HgGeS (Pmmn, #59)
functional: HSE06 + spin-orbit coupling
intrinsic Saa(300 K): -14 uV/K
intrinsic Saa(600 K): -27 uV/K
intrinsic Saa(900 K): -43 uV/K
Sb (undoped, 300 K): 9 uV/K
Sb (undoped, 600 K): 22 uV/K
Sb (undoped, 900 K): 32 uV/K

Pd12AgBi3 (P4/mmm, #123)
functional: r²SCAN
total magnetic moment per atom: 0.00 μ_B/atom

AuSiNS (P2_1, #4)
functional: r²SCAN+rVV10
density ρ: 7.33 g cm⁻³
decomposition energy ΔEd (compound minus competing phases): 172 meV/atom
E_coh: 4.70 eV per atom

CoRu7 (P-6m2)
functional: r²SCAN
relative change in cell parameter a (%) for a relative volume change of 1%: 0.35
per cent change in c-axis length for a unit-cell volume change of 1 per cent: 0.29